Calculated properties

Formula  Space group  Theory  Reflectance (450 nm) [%]  Reflectance (550 nm) [%]  Reflectance (633 nm) [%]  Reflectance (650 nm) [%]
Pd6CuGa2  P4_2/mnm  DFT-r2SCAN  56  61  62  62
Nb3AlB4  Pmmm  DFT-r2SCAN  55  51  52  53
Ni2TaGa  P6_3/mmc  DFT-r2SCAN  53  55  47  45
Fr3TlAs  Cmcm  r2SCAN+rVV10  32  26  28  29